Calculated properties

According to r2SCAN meta-GGA, Cu4Ga3GeSr2 (P-4m2) has a bare plasma frequency ωpl of 4.96 eV, a root-mean-square Fermi velocity of 6.51 ×10⁵ m/s, a ρλ of 13.8 ×10⁻¹⁶ Ω m², a minimum plasma frequency of 2.68 eV, a largest principal plasma frequency of 5.77 eV and a product of bulk resistivity and mean free path (ρ0λ) along the optimal axis of 10.3 ×10⁻¹⁶ Ω m².
According to r2SCAN meta-GGA, Au5Ba4Pt2 (P2/m) has a bare plasma frequency ωpl of 2.71 eV, a root-mean-square Fermi velocity of 5.76 ×10⁵ m/s, a ρλ of 40.0 ×10⁻¹⁶ Ω m², a minimum plasma frequency of 2.27 eV, a largest principal plasma frequency of 3.25 eV and a product of bulk resistivity and mean free path (ρ0λ) along the optimal axis of 26.9 ×10⁻¹⁶ Ω m².
According to r2SCAN+rVV10, AsSe4Sn2 (Cc) has a bare plasma frequency ωpl of 1.22 eV, a root-mean-square Fermi velocity of 3.65 ×10⁵ m/s, a ρλ of 124 ×10⁻¹⁶ Ω m², a minimum plasma frequency of 0.90 eV, a largest principal plasma frequency of 1.50 eV and a product of bulk resistivity and mean free path (ρ0λ) along the optimal axis of 87.6 ×10⁻¹⁶ Ω m².
According to r2SCAN meta-GGA, Hf4N3S (P6_3/mmc) has a bare plasma frequency ωpl of 4.49 eV, a root-mean-square Fermi velocity of 5.36 ×10⁵ m/s, a ρλ of 13.9 ×10⁻¹⁶ Ω m², a minimum plasma frequency of 3.47 eV, a largest principal plasma frequency of 4.92 eV and a product of bulk resistivity and mean free path (ρ0λ) along the optimal axis of 11.7 ×10⁻¹⁶ Ω m².
At the r2SCAN meta-GGA level, Ta5Zn (Cmmm) shows a bare plasma frequency ωpl of 4.61 eV, a root-mean-square Fermi velocity of 3.82 ×10⁵ m/s, a ρλ of 9.44 ×10⁻¹⁶ Ω m², a minimum plasma frequency of 3.64 eV, a largest principal plasma frequency of 5.83 eV and a product of bulk resistivity and mean free path (ρ0λ) along the optimal axis of 6.12 ×10⁻¹⁶ Ω m².
At the r2SCAN meta-GGA level, Fe2InTh2 (Cmmm) shows a bare plasma frequency ωpl of 2.45 eV, a root-mean-square Fermi velocity of 2.58 ×10⁵ m/s, a ρλ of 23.0 ×10⁻¹⁶ Ω m², a minimum plasma frequency of 2.09 eV, a largest principal plasma frequency of 2.97 eV and a product of bulk resistivity and mean free path (ρ0λ) along the optimal axis of 16.3 ×10⁻¹⁶ Ω m².
According to r2SCAN meta-GGA, Zr3AgN (Cmcm) has a bare plasma frequency ωpl of 3.11 eV, a root-mean-square Fermi velocity of 3.16 ×10⁵ m/s, a ρλ of 17.0 ×10⁻¹⁶ Ω m², a minimum plasma frequency of 2.65 eV, a largest principal plasma frequency of 3.75 eV and a product of bulk resistivity and mean free path (ρ0λ) along the optimal axis of 13.0 ×10⁻¹⁶ Ω m².
At the r2SCAN meta-GGA level, Ge2ScZn2 (Cmcm) shows a bare plasma frequency ωpl of 5.04 eV, a root-mean-square Fermi velocity of 8.02 ×10⁵ m/s, a ρλ of 16.6 ×10⁻¹⁶ Ω m², a minimum plasma frequency of 4.00 eV, a largest principal plasma frequency of 5.62 eV and a product of bulk resistivity and mean free path (ρ0λ) along the optimal axis of 13.9 ×10⁻¹⁶ Ω m².
At the r2SCAN meta-GGA level, Ba4Bi3O12Sc (Im-3m) shows a bare plasma frequency ωpl of 1.78 eV, a root-mean-square Fermi velocity of 3.04 ×10⁵ m/s and a ρλ of 52.4 ×10⁻¹⁶ Ω m².
According to r2SCAN meta-GGA, Nb8V2W (C2/m) has a bare plasma frequency ωpl of 3.65 eV, a root-mean-square Fermi velocity of 2.88 ×10⁵ m/s, a ρλ of 11.8 ×10⁻¹⁶ Ω m², a minimum plasma frequency of 3.30 eV, a largest principal plasma frequency of 4.07 eV and a product of bulk resistivity and mean free path (ρ0λ) along the optimal axis of 9.81 ×10⁻¹⁶ Ω m².
At the r2SCAN meta-GGA level, MoNb6Ti (Cmmm) shows a bare plasma frequency ωpl of 5.49 eV, a root-mean-square Fermi velocity of 4.19 ×10⁵ m/s, a ρλ of 7.60 ×10⁻¹⁶ Ω m², a minimum plasma frequency of 4.92 eV, a largest principal plasma frequency of 6.38 eV and a product of bulk resistivity and mean free path (ρ0λ) along the optimal axis of 5.39 ×10⁻¹⁶ Ω m².
According to r2SCAN meta-GGA, Ca2Ga4Ir5 (Fmmm) has a bare plasma frequency ωpl of 3.19 eV, a root-mean-square Fermi velocity of 3.32 ×10⁵ m/s, a ρλ of 19.2 ×10⁻¹⁶ Ω m², a minimum plasma frequency of 1.86 eV, a largest principal plasma frequency of 4.56 eV and a product of bulk resistivity and mean free path (ρ0λ) along the optimal axis of 10.9 ×10⁻¹⁶ Ω m².